Simulation summary

## CuAu in Imma
r²SCAN results
volume-normalised absorption cross-section of a small spherical particle in water over 400–700 nm: 30 μm²/μm³
volume-normalised absorption cross-section of a small spherical particle in water over 700–1350 nm: 1.5 μm²/μm³

## TiMoSn4 in I4/mcm
r²SCAN results
volume-normalised absorption cross-section of a small spherical particle in water over 400–700 nm: 10 μm²/μm³
volume-normalised absorption cross-section of a small spherical particle in water over 700–1350 nm: 4.4 μm²/μm³

## Y2Rh2Ir3B4 in Fmmm
r²SCAN results
volume-normalised absorption cross-section of a small spherical particle in water over 400–700 nm: 15 μm²/μm³
volume-normalised absorption cross-section of a small spherical particle in water over 700–1350 nm: 4.4 μm²/μm³

## Y2MgCu2 in Immm
r²SCAN results
volume-normalised absorption cross-section of a small spherical particle in water over 400–700 nm: 31 μm²/μm³
volume-normalised absorption cross-section of a small spherical particle in water over 700–1350 nm: 4.9 μm²/μm³